First-principles data

1. Zn-Si-Sn-Ga-O glass (cation ratio Zn:Si:Sn:Ga = 53:20:19:8): r2SCAN with HSE06's shift (remark: a learned potential made the glass) refractive index at 633 nm 1.884
2. Al-Zn-In-O glass (cation ratio Al:Zn:In = 35:34:31): r2SCAN with HSE06's shift (remark: a learned potential made the glass) refractive index at 633 nm 1.903
3. amorphous Zn74Ge26 oxide: r2SCAN with HSE06's shift (remark: a learned potential made the glass) refractive index at 633 nm 1.930
4. ITZO glass (In:Zn:Sn = 87:7:6): r2SCAN with HSE06's shift (remark: a learned potential made the glass) refractive index at 633 nm 2.139